Calculated properties

r2SCAN gives Ca2CdAs2 in Cmc21 a unit cell volume of 509.6 Å³, a number of atoms in the cell of 20 and a volume per atom of 25.48 Å³.
MACE-MPA-0 (machine-learned potential) gives CdZnGeO4 in Imma, No. 74 a unit-cell volume of 342.7 Å³, a number of formula units Z of 4 and a volume per atom of 12.24 Å³.
SevenNet-0 (machine-learned potential) predicts that Mo3As in Pm-3n, No. 223 has a cell volume of 122.0 Å³ and a number of atoms in the cell of 8.
optB88-vdW gives Ca4Sn6AlZn in P1, No. 1 a cell volume V of 325.1 Å³ and a number of atoms in the cell of 12.
r2SCAN predicts that BaPtZn2Si in I4mm, No. 107 has a unit cell volume of 206.0 Å³ and a number of atoms in the cell of 10.
r2SCAN+rVV10 gives TlEuBr3 in Cmcm, No. 63 a conventional cell volume of 678.0 Å³ and a number of formula units Z of 4.
r2SCAN gives ordered PbSe0.5Te0.5 in Fd-3m, No. 227 a unit cell volume of 2053 Å³, a number of atoms in the cell of 64 and a volume per atom of 32.08 Å³.
r2SCAN+rVV10 gives Cs2Hg2NpSe5 in P2/c, No. 13 a conventional cell volume of 657.2 Å³ and a number of atoms in the cell of 20.